Calculated properties

| crystal | symmetry | method | result |
|---|---|---|---|
| Ra₂Cu₃O₄Cl₂ | #139 | r²SCAN+U | field gradient Vzz (Cl) 1.35 ×10²¹ V/m²; field gradient's asymmetry (Cl) 0.00; quadrupole coupling size (Cl) 2.67 MHz; highest NQR line (Cl) 1.33 MHz |
| AgSbSe₂ | #15 | r²SCAN+rVV10 | field gradient Vzz (Se) 14.7 ×10²¹ V/m²; field gradient's asymmetry (Se) 0.38 |
| Ag4Au2In | C2/m | DFT (r2SCAN) | field gradient Vzz (Ag) -6.02 ×10²¹ V/m²; field gradient's asymmetry (Ag) 0.97; field gradient Vzz (In) 24.5 ×10²¹ V/m²; field gradient's asymmetry (In) 0.77; quadrupole coupling size (In) 457 MHz; highest NQR line (In) 72.4 MHz |
| Na2YSbSe4 | P2/m | r²SCAN+rVV10 | field gradient Vzz (Y) 1.00 ×10²¹ V/m²; field gradient's asymmetry (Y) 0.09; field gradient Vzz (Sb) 1.72 ×10²¹ V/m²; field gradient's asymmetry (Sb) 0.33; quadrupole coupling size (Sb) 22.6 MHz; highest NQR line (Sb) 6.63 MHz |
| ScV₂Ru₅B₂ | #65 | DFT (r2SCAN) | field gradient Vzz (Sc) -2.45 ×10²¹ V/m²; field gradient's asymmetry (Sc) 0.87; quadrupole coupling size (Sc) 13.0 MHz; highest NQR line (Sc) 2.57 MHz |
| Sr₂Ca₂Ag₁₅ | #166 | DFT (r2SCAN) | field gradient Vzz (Sr) 2.57 ×10²¹ V/m²; field gradient's asymmetry (Sr) 0.00; quadrupole coupling size (Sr) 19.0 MHz; highest NQR line (Sr) 3.16 MHz; field gradient Vzz (Ca) 3.93 ×10²¹ V/m²; field gradient's asymmetry (Ca) 0.00 |
| HfTaMn | #107 | DFT (r2SCAN) | field gradient Vzz (Hf) -3.27 ×10²¹ V/m²; field gradient's asymmetry (Hf) 0.00; quadrupole coupling size (Hf) 266 MHz; highest NQR line (Hf) 57.1 MHz; field gradient Vzz (Ta) 13.4 ×10²¹ V/m²; field gradient's asymmetry (Ta) 0.00 |
| BaAgSbSe₃ | #15 | r²SCAN+rVV10 | field gradient Vzz (Ba) -2.57 ×10²¹ V/m²; field gradient's asymmetry (Ba) 0.91; quadrupole coupling size (Ba) 14.7 MHz; highest NQR line (Ba) 8.30 MHz; field gradient Vzz (Sb) -22.4 ×10²¹ V/m²; field gradient's asymmetry (Sb) 0.23 |
| BaCaGaGe | Amm2 | DFT (r2SCAN) | field gradient Vzz (Ge) -6.68 ×10²¹ V/m²; field gradient's asymmetry (Ge) 0.02; quadrupole coupling size (Ge) 31.7 MHz; highest NQR line (Ge) 5.28 MHz |
| MgMnVS4 | Imm2 | DFT (r2SCAN) | field gradient Vzz (Mn) -1.11 ×10²¹ V/m²; field gradient's asymmetry (Mn) 0.64; quadrupole coupling size (Mn) 8.88 MHz; highest NQR line (Mn) 2.50 MHz; field gradient Vzz (V) -2.05 ×10²¹ V/m²; field gradient's asymmetry (V) 0.39 |
| BaNb₂O₆ | #55 | DFT (r2SCAN) | field gradient Vzz (Ba) 11.9 ×10²¹ V/m²; field gradient's asymmetry (Ba) 0.04; quadrupole coupling size (Ba) 67.7 MHz; highest NQR line (Ba) 33.9 MHz; field gradient Vzz (Nb) -6.74 ×10²¹ V/m²; field gradient's asymmetry (Nb) 0.85 |
| Hf₃ZrC₄ | #221 | DFT (r2SCAN) | field gradient Vzz (Hf) 0.33 ×10²¹ V/m²; field gradient's asymmetry (Hf) 0.00; quadrupole coupling size (Hf) 27.2 MHz; highest NQR line (Hf) 5.83 MHz; field gradient Vzz (Zr) 0.00 ×10²¹ V/m² |